First-principles data

| Compound | Symmetry | Case | experiment | Theory | Remark | Result |
|---|---|---|---|---|---|---|
| Sc2MgAu4In | R-3m | - | - | r²SCAN | - | formation energy from the elements -0.74 eV per atom |
| Ta3VMn2 | P4/mmm | - | - | r²SCAN | - | L* 79; a* 0.00; yellowness (b*) 0.00; CIELAB chroma 0.00 |
| SrLaCuSe3 | Pnma | - | - | r2SCAN+rVV10 | - | density of states effective mass for electrons 0.77 m0; effective density of states in the conduction band at 300 K 1.7e+19 per cm³; energy offset of the second conduction band from the first 0.26 eV; effective mass of holes 1.0 m0; effective hole mass for density of states calculations 1.0 m0; valence band effective density of states Nv at 300 K 2.7e+19 per cm³ |
| SrZr(BO3)2 | R-3 | holes | - | r2SCAN+SOC | - | Seebeck coefficient at 300 K and a carrier concentration of 1e+18 cm⁻³ 701 μV K⁻¹; Seebeck coefficient at 300 K and a carrier concentration of 1e+19 cm⁻³ 503 μV K⁻¹; Seebeck coefficient at 300 K and a carrier concentration of 1e+20 cm⁻³ 308 μV K⁻¹; Seebeck coefficient at 300 K and a carrier concentration of 1e+21 cm⁻³ 138 μV K⁻¹ |
| Zr3SSe5 | P3m1 | - | - | r2SCAN+D3(BJ) | - | frequency of the lowest Γ-point optical mode (negative values denote imaginary frequencies) 21.26 cm^-1 |
| BiSb7Te12 | C2/m | - | - | r2SCAN and r2SCAN+rVV10 | - | ωLO,max 162 cm^-1 |
| ScSbS3 | R3c | - | - | r2SCAN+rVV10 | - | calculated minimum direct energy gap 1.72 eV |
| BaGeTeO6 | P-6c2 | - | - | r²SCAN | - | C11 226 GPa; C12 109 GPa; C13 52.8 GPa; C33 131 GPa; C44 33.9 GPa |
| Co4Ir | Imma | - | - | r2SCAN+SOC | - | magnetic anisotropy constant K 5.69 MJ/m³; magnetocrystalline anisotropy (MCA) 0.52 meV per magnetic atom; anisotropy field 8.5 T; κ (magnetic hardness) 1.60; theoretical (BH)_max 559 kJ/m³; total spin magnetisation (μ₀M_spin) 1.68 T |
| ordered OsGa0.5Al1.5 | Amm2 | - | - | r²SCAN | - | incompressibility 206 GPa |
| V3Ru3Pt2 | Pmmm | - | - | r²SCAN | - | Curie point 172 K; mean-field transition temperature TMF 228 K; Curie–Weiss θ 225 K; spin-wave bandwidth 301 meV |
| tetragonal spinel CuCr2O4 | - | at 300 K | - | r2SCAN+U | - | phonon frequency below which 50% of the heat is carried for a grain size of 100 nm 132 cm^-1; phonon frequency below which 90% of the heat is carried for a grain size of 100 nm 334 cm^-1 |
| Heusler CuAuZn2 | Fm-3m | (100) face, terminated by half a plane of Zn over CuAu | - | r²SCAN | - | work function φ 4.38 eV |
| Ba4Sr3Ag | P4/mmm | - | - | r²SCAN | - | crystallographic density Dx 3.53 g/cm3 |
| NaLiThBr6 | P-31c | - | - | r2SCAN+rVV10 shifted to the HSE06 gap | - | zero-frequency electronic refractive index 1.83; clamped-ion dielectric permittivity ε(∞) 3.33; 589 nm refractive index 1.86; double refraction at long wavelengths 0.018; birefringence (λ = 589 nm) 0.020; Abbe coefficient 31 |
| Mn2CoIn | Imm2 | - | - | r²SCAN | - | calculated Eg 0.00 eV |
| PbC4O4 | I41/amd | - | - | r²SCAN | - | electron band mass 1.30 m0 |
| Ca2Ir5InSi2 | P4/mbm | - | - | r²SCAN | - | 450 nm reflectance 46 %; 550 nm reflectance 59 %; 633 nm reflectance 60 %; 650 nm reflectance 61 % |
| Li2CoBr4 | P2/m | - | - | r2SCAN+U | - | valence-band separation Ev1 − Ev2 within the VBM spin channel 0.09 eV |
| Pbcn Mo2C (111) with an I41/amd WB (001) overlayer | - | - | - | r2SCAN+rVV10 | - | work of separation 4.21 J m⁻²; closest atomic contact across the interface 2.12 Å; contact potential difference (CPD) 0.511 eV |
| Pb11CdSn4Te16 | Cm | - | - | HSEsol | - | calculated Eg 0.06 eV |
| Zr2NiCu | P21/m | (111) face, no spin | - | r²SCAN | - | work function φ 3.84 eV |
| Y2NiRu | Fm-3m | - | - | r²SCAN | - | plasma energy ħω_p 4.07 eV; r.m.s. Fermi speed 5.87 ×10⁵ m/s; ρ0 × λ 18.9 ×10⁻¹⁶ Ω m²; transport spin polarisation 0.0 % |
| Ce3NS3 | Pnma | - | - | r²SCAN | - | ⟨V_Bader⟩(Ce) 20.3 Å³; ⟨V_Bader⟩(N) 15.5 Å³; ⟨V_Bader⟩(S) 28.8 Å³ |
| Y6Rh5Cu | Cmmm | (010) face, 7.2 Å film | - | N12 | - | calculated Eg 0.00 eV |
| Rb3Ti3O(PO4)3(P2O7) | Pca21 | - | - | LAK | - | formation energy from the elements -2.79 eV per atom |
| ordered HgS0.8Se0.2 | I4/mmm | - | - | AM05 | - | formation energy from the elements 0.01 eV per atom |
| P63mc AlN (0001)B with a P63/mmc Ho (0001) overlayer, lattice match 2 | - | - | - | r2SCAN+rVV10 | this method failed a lab check: work of separation | work of separation 3.43 J m⁻² |
| Rb2SrPuBr6 | P21/c | - | - | r2SCAN+U | - | minimum Pu–Br interatomic distance 3.02 Å; minimum Sr–Br interatomic distance 3.03 Å; minimum Rb–Br interatomic distance 3.44 Å |
| ordered Cd0.2Zn0.8O | I-4m2 | zinc self-interstitial | - | HSE | further charges may be stable | (2+/1+) defect level above the top of the valence band 1.80 eV; (2+/1+) defect level below the bottom of the conduction band 0.09 eV; (1+/0) defect level above the top of the valence band 1.86 eV; (1+/0) defect level below the bottom of the conduction band 0.02 eV |
| TeOF2 | P21 | holes | - | r2SCAN+SOC | - | Seebeck coefficient at 600 K and a carrier concentration of 1e+18 cm⁻³ 740 μV K⁻¹; Seebeck coefficient at 600 K and a carrier concentration of 1e+19 cm⁻³ 542 μV K⁻¹; Seebeck coefficient at 600 K and a carrier concentration of 1e+20 cm⁻³ 344 μV K⁻¹; Seebeck coefficient at 600 K and a carrier concentration of 1e+21 cm⁻³ 155 μV K⁻¹ |
| Fe3Al | I4/mmm | -3% biaxial strain in the (001) plane | unstrained Fe3Al (phase not stated): ordered moment = 2.18 μB (for Fe, 0 K, site D) | vdW-DF-cx | - | density of electronic states g(E) within roughly 0.2 eV on either side of the Fermi level 0.964 states/eV per atom; spin polarization P close to the Fermi level -43.84 %; maximum atom-resolved spin moment 2.297 μB |